Compound & Space group & System & Functional & Remark & Result \\
\hline
Ca$_2$Cu$_{17}$ & R$\bar{3}$m & - & r²SCAN & - & field gradient Vzz (Ca) 1.02 ×10²¹ V/m²; field gradient's asymmetry (Ca) 0.00; quadrupole coupling size (Ca) 1.00 MHz; highest NQR line (Ca) 0.215 MHz \\
(101) tetragonal Ag2NdSi2 surface & I4/mmm, no. 139 & - & r²SCAN & - & work function 2.69 eV \\
GeRh$_2$SiSr & I4mm & - & r²SCAN & - & nearest neighbours (Rh–Si) 2.37 Å; nearest neighbours (Rh–Ge) 2.46 Å; nearest neighbours (Sr–Ge) 3.25 Å \\
copper(II) hydrogen phosphate & R$\bar{3}$ & - & r²SCAN & - & vibrational free energy (50 K) 120 meV/atom; vibrational free energy (100 K) 119 meV/atom; vibrational free energy (200 K) 112 meV/atom; vibrational free energy (298 K) 99 meV/atom; vibrational free energy (600 K) 32 meV/atom; vibrational free energy (1000 K) -107 meV/atom \\
CdInPSe & R3m & - & PET-OMAD-S (machine-learned potential) & - & lowest optical phonon at the zone centre (negative if imaginary) 42.75 cm⁻¹; mean lattice thermal conductivity at 300 K 11.11 W/(m K); lattice thermal conductivity across the c axis at 300 K 10.91 W/(m K); lattice thermal conductivity along the c axis at 300 K 11.50 W/(m K); mean lattice thermal conductivity at 300 K with a single isotope of each element 11.29 W/(m K) \\
GaSe$_2$ & P$\bar{1}$ & - & r²SCAN+rVV10 & - & hole mass (at 2° from a) 1.2 m_e; hole mass (at 32° from the normal to the ac plane) 2.7 m_e; hole mass (at 32° from c) 3.7 m_e \\
CdHgOSe & Pca21 & Au substituting for Hg, 1 in 8 & GGA-PBEsol & - & density of states within about 0.4 eV of the Fermi level 0.165 states/eV per atom \\
mullite-type Al$_4$Bi$_2$O$_9$ & - & - & r²SCAN & - & vibrational free energy (50 K) 78 meV/atom; vibrational free energy (100 K) 77 meV/atom; vibrational free energy (200 K) 70 meV/atom; vibrational free energy (298 K) 56 meV/atom; vibrational free energy (600 K) -20 meV/atom; vibrational free energy (1000 K) -174 meV/atom \\
AlGa$_2$Nb & I$\bar{4}$m2 & - & r²SCAN & - & field gradient Vzz (Nb) -7.89 ×10²¹ V/m²; field gradient's asymmetry (Nb) 0.00; quadrupole coupling size (Nb) 61.1 MHz; highest NQR line (Nb) 10.2 MHz; field gradient Vzz (Al) -1.17 ×10²¹ V/m²; field gradient's asymmetry (Al) 0.00 \\
Ni$_5$Pd & Pmmn & - & r²SCAN & - & elastic constant (C44) 64.2 GPa; elastic constant (C55) 128 GPa; elastic constant (C66) 122 GPa \\
YZrAu2 & Amm2 & - & r²SCAN & - & reflectance (450 nm) 44 %; reflectance (550 nm) 54 %; reflectance (633 nm) 55 %; reflectance (650 nm) 55 % \\
Mo$_3$S$_3$Te$_5$V & P1 & bismuth at the molybdenum position ($\mathrm{Bi_{Mo}}$) (site 1 of 3), on 1 of 6 sublattice sites & PET-OMat-S (machine-learned potential) & doubtful: it includes the strain energy of another functional's geometry & substitution energy 3.64 eV \\
O$_{14}$S$_2$Te$_2$Yb$_2$Zn & P$\bar{1}$ & - & r²SCAN & - & magnetisation 0.078 T \\
Cr$_2$Ni$_9$Zn & P4/mmm & - & r²SCAN & - & quadrupole coupling size (Zn) 0.828 MHz; highest NQR line (Zn) 0.248 MHz \\
InGa2AlAs4 & R3m & on the lattice of InGa2AlP4 & rev-vdW-DF2 & - & calculated smallest direct gap 0.724 eV \\
Al$_2$CRhTi$_3$ & Fd$\bar{3}$m & - & r²SCAN & - & colour CIELAB (L*) 75; colour CIELAB (a*) 1; colour CIELAB (b*) 2; colour CIELAB (C*) 2 \\